First-principles data

chalcopyrite-ordered GaSb₀.₅As₀.₅ by r2SCAN+rVV10 shifted to the HSE06 gap → long-wavelength limit of the optical refractive index n∞ 3.52, high-frequency relative permittivity 12.4, refractive index at a wavelength of 589 nm 4.31, long-wavelength Δn 0.001, double refraction for 589 nm light 0.018, photon energy at which the direct absorption coefficient reaches 1 μm⁻¹ 1.17 eV
Cr₃(P₂O₇)₂ (P1̄, no. 2) by r2SCAN+U shifted to the HSE06 gap → long-wavelength limit of the optical refractive index n∞ 1.74, high-frequency relative permittivity 3.04, refractive index at a wavelength of 589 nm 1.77, long-wavelength Δn 0.041, double refraction for 589 nm light 0.038, Vd 32
LiPaNSe (R3̄m, no. 166) by r2SCAN shifted to the HSE06 gap → long-wavelength limit of the optical refractive index n∞ 4.84, high-frequency relative permittivity 23.5, refractive index at a wavelength of 589 nm 2.26, long-wavelength Δn 1.187, double refraction for 589 nm light 0.779, photon energy at which the direct absorption coefficient reaches 1 μm⁻¹ 0.24 eV
Y₂H₂Br₃Cl (P3m1, no. 156) by r2SCAN+rVV10 shifted to the HSE06 gap → long-wavelength limit of the optical refractive index n∞ 2.05, high-frequency relative permittivity 4.20, refractive index at a wavelength of 589 nm 2.11, long-wavelength Δn 0.079, double refraction for 589 nm light 0.094, Vd 26
P2S7 (P-1) by r2SCAN+rVV10 shifted to the HSE06 gap → long-wavelength limit of the optical refractive index n∞ 2.37, high-frequency relative permittivity 5.62, refractive index at a wavelength of 589 nm 2.52, long-wavelength Δn 0.331, double refraction for 589 nm light 0.408, Vd 10
InGaThCl₆ (P3̄1c, no. 163) by r2SCAN+rVV10 shifted to the HSE06 gap → long-wavelength limit of the optical refractive index n∞ 1.87, high-frequency relative permittivity 3.48, refractive index at a wavelength of 589 nm 1.92, long-wavelength Δn 0.059, double refraction for 589 nm light 0.064, Vd 23
CsNa₂Y₂(BO₃)(PO₄)₂ (Cmcm, no. 63) by r2SCAN shifted to the HSE06 gap → long-wavelength limit of the optical refractive index n∞ 1.62, high-frequency relative permittivity 2.62, refractive index at a wavelength of 589 nm 1.63, long-wavelength Δn 0.025, double refraction for 589 nm light 0.026, Vd 65
Ag₂RhF₈ (C2/m, no. 12) by r2SCAN shifted to the HSE06 gap → long-wavelength limit of the optical refractive index n∞ 2.44, high-frequency relative permittivity 5.97, refractive index at a wavelength of 589 nm 4.18, long-wavelength Δn 0.951, double refraction for 589 nm light 3.987, photon energy at which the direct absorption coefficient reaches 1 μm⁻¹ 1.93 eV
YHBrCl (R3m) by r2SCAN+rVV10 shifted to the HSE06 gap → long-wavelength limit of the optical refractive index n∞ 2.02, high-frequency relative permittivity 4.06, refractive index at a wavelength of 589 nm 2.07, long-wavelength Δn 0.091, double refraction for 589 nm light 0.106, Vd 27
Fr₂BeH₄ (Pnma, no. 62) by r2SCAN shifted to the HSE06 gap → long-wavelength limit of the optical refractive index n∞ 1.76, high-frequency relative permittivity 3.09, refractive index at a wavelength of 589 nm 1.79, long-wavelength Δn 0.001, double refraction for 589 nm light 0.001, Vd 29
K₂UZrO₆ (Fm3̄m, no. 225) by r2SCAN shifted to the HSE06 gap with spin–orbit coupling → long-wavelength limit of the optical refractive index n∞ 2.02, high-frequency relative permittivity 4.07, refractive index at a wavelength of 589 nm 2.08, Vd 24, photon energy at which the direct absorption coefficient reaches 1 μm⁻¹ 3.66 eV, theoretical blueshift of the absorption onset from the bandgap 0.09 eV
Rb₂HfIBr₅ (I4mm, no. 107) by r2SCAN+rVV10 shifted to the HSE06 gap → long-wavelength limit of the optical refractive index n∞ 1.91, high-frequency relative permittivity 3.66, refractive index at a wavelength of 589 nm 1.98, long-wavelength Δn 0.023, double refraction for 589 nm light 0.031, Vd 18
Sc₂InPuO₈ (Cmmm, no. 65) by r2SCAN shifted to the HSE06 gap → long-wavelength limit of the optical refractive index n∞ 2.29, high-frequency relative permittivity 5.23, refractive index at a wavelength of 589 nm 2.45, long-wavelength Δn 0.146, double refraction for 589 nm light 0.185, photon energy at which the direct absorption coefficient reaches 1 μm⁻¹ 2.71 eV
Pb₂MgCl₆ (P4₂/mnm, no. 136) by r2SCAN shifted to the HSE06 gap with spin–orbit coupling → long-wavelength limit of the optical refractive index n∞ 1.96, high-frequency relative permittivity 3.85, refractive index at a wavelength of 589 nm 2.03, long-wavelength Δn 0.052, double refraction for 589 nm light 0.054, Vd 18
TlSrMnCl₅ (C2/c, no. 15) by r2SCAN+U+rVV10 shifted to the HSE06 gap → long-wavelength limit of the optical refractive index n∞ 1.73, high-frequency relative permittivity 2.99, refractive index at a wavelength of 589 nm 1.76, long-wavelength Δn 0.043, double refraction for 589 nm light 0.048, Vd 34
NiFeSnO₄ (Imma, no. 74) by r2SCAN+U shifted to the HSE06 gap → long-wavelength limit of the optical refractive index n∞ 2.01, high-frequency relative permittivity 4.06, refractive index at a wavelength of 589 nm 2.08, long-wavelength Δn 0.048, double refraction for 589 nm light 0.058, photon energy at which the direct absorption coefficient reaches 1 μm⁻¹ 3.23 eV
CsK3O2 (Pn-3m) by r2SCAN+rVV10 shifted to the HSE06 gap → long-wavelength limit of the optical refractive index n∞ 1.80, high-frequency relative permittivity 3.25, refractive index at a wavelength of 589 nm 1.88, photon energy at which the direct absorption coefficient reaches 1 μm⁻¹ 3.66 eV, theoretical blueshift of the absorption onset from the bandgap 0.93 eV, photon energy at which the direct absorption coefficient reaches 10 μm⁻¹ 3.88 eV
Cs₃ScBi₂ (Ibam, no. 72) by r2SCAN shifted to the HSE06 gap with spin–orbit coupling → long-wavelength limit of the optical refractive index n∞ 2.70, high-frequency relative permittivity 7.27, refractive index at a wavelength of 589 nm 2.86, long-wavelength Δn 0.232, double refraction for 589 nm light 0.216, photon energy at which the direct absorption coefficient reaches 1 μm⁻¹ 1.21 eV
C12H10Cl2N2O2 (P-1) by r2SCAN+rVV10 shifted to the HSE06 gap → long-wavelength limit of the optical refractive index n∞ 1.76, high-frequency relative permittivity 3.09, refractive index at a wavelength of 589 nm 1.80, long-wavelength Δn 0.188, double refraction for 589 nm light 0.206, Vd 25
AcZn₂PN₄ (I4̄2m, no. 121) by r2SCAN shifted to the HSE06 gap with spin–orbit coupling → long-wavelength limit of the optical refractive index n∞ 2.36, high-frequency relative permittivity 5.56, refractive index at a wavelength of 589 nm 2.44, long-wavelength Δn 0.089, double refraction for 589 nm light 0.094, Vd 24
TiOI (Pmmn, no. 59) by r2SCAN+U+rVV10 shifted to the HSE06 gap → long-wavelength limit of the optical refractive index n∞ 2.24, high-frequency relative permittivity 5.01, refractive index at a wavelength of 589 nm 2.39, long-wavelength Δn 0.117, double refraction for 589 nm light 0.118, photon energy at which the direct absorption coefficient reaches 1 μm⁻¹ 2.52 eV
PbO (Pmn2₁, no. 31) by r2SCAN+rVV10 shifted to the HSE06 gap → long-wavelength limit of the optical refractive index n∞ 2.54, high-frequency relative permittivity 6.43, refractive index at a wavelength of 589 nm 2.73, long-wavelength Δn 0.143, double refraction for 589 nm light 0.206, Vd 8.9 [experiment: PbO (phase not stated): refractive index = 2.51 (at 590 nm), size of the birefringence = 0.13]
CsAuF4 (Immm) by r2SCAN shifted to the HSE06 gap → long-wavelength limit of the optical refractive index n∞ 1.62, high-frequency relative permittivity 2.64, refractive index at a wavelength of 589 nm 1.64, long-wavelength Δn 0.187, double refraction for 589 nm light 0.203, Vd 46
BaBe₂Ge₂O₇ (Pmn2₁, no. 31) by r2SCAN shifted to the HSE06 gap → long-wavelength limit of the optical refractive index n∞ 1.75, high-frequency relative permittivity 3.05, refractive index at a wavelength of 589 nm 1.76, long-wavelength Δn 0.030, double refraction for 589 nm light 0.031, Vd 59
Na₂TiV₂O₆ (C2/m, no. 12) by r2SCAN+U shifted to the HSE06 gap → long-wavelength limit of the optical refractive index n∞ 2.03, high-frequency relative permittivity 4.14, refractive index at a wavelength of 589 nm 2.14, long-wavelength Δn 0.359, double refraction for 589 nm light 0.499, photon energy at which the direct absorption coefficient reaches 1 μm⁻¹ 2.68 eV
PX-phase PbTiO₃ by r2SCAN shifted to the HSE06 gap → long-wavelength limit of the optical refractive index n∞ 2.26, high-frequency relative permittivity 5.09, refractive index at a wavelength of 589 nm 2.34, long-wavelength Δn 0.040, double refraction for 589 nm light 0.046, Vd 20 [experiment: PbTiO3 (P4mm): refractive index = 2.668 (ceramic, at 633 nm), electronic permittivity = 6.25]
Cr2Ti6O15 (P-1) by r2SCAN+U shifted to the HSE06 gap → long-wavelength limit of the optical refractive index n∞ 2.37, high-frequency relative permittivity 5.63, refractive index at a wavelength of 589 nm 2.49, long-wavelength Δn 0.150, double refraction for 589 nm light 0.163, Vd 15
PtGeAs (P2₁/c, no. 14) by r2SCAN shifted to the HSE06 gap → long-wavelength limit of the optical refractive index n∞ 5.29, high-frequency relative permittivity 28.0, refractive index at a wavelength of 589 nm 4.48, long-wavelength Δn 0.582, double refraction for 589 nm light 0.685, photon energy at which the direct absorption coefficient reaches 1 μm⁻¹ 0.62 eV
ZrMo₂O₈ (C2/c, no. 15) by r2SCAN shifted to the HSE06 gap → long-wavelength limit of the optical refractive index n∞ 2.18, high-frequency relative permittivity 4.77, refractive index at a wavelength of 589 nm 2.25, long-wavelength Δn 0.160, double refraction for 589 nm light 0.179, Vd 24
NaAgCeCl₆ (P3̄1c, no. 163) by r2SCAN+rVV10 shifted to the HSE06 gap → long-wavelength limit of the optical refractive index n∞ 1.95, high-frequency relative permittivity 3.80, refractive index at a wavelength of 589 nm 2.37, long-wavelength Δn 0.120, double refraction for 589 nm light 0.482, photon energy at which the direct absorption coefficient reaches 1 μm⁻¹ 2.24 eV
ordered Sr₀.₅Ca₀.₅O (R3̄m, no. 166) by r2SCAN shifted to the HSE06 gap → long-wavelength limit of the optical refractive index n∞ 1.83, high-frequency relative permittivity 3.33, refractive index at a wavelength of 589 nm 1.86, long-wavelength Δn 0.000, double refraction for 589 nm light 0.001, Vd 39
KNa₂Zn₂F₇ (I4/mmm, no. 139) by r2SCAN shifted to the HSE06 gap → long-wavelength limit of the optical refractive index n∞ 1.42, high-frequency relative permittivity 2.03, refractive index at a wavelength of 589 nm 1.43, long-wavelength Δn 0.005, double refraction for 589 nm light 0.005, Vd 88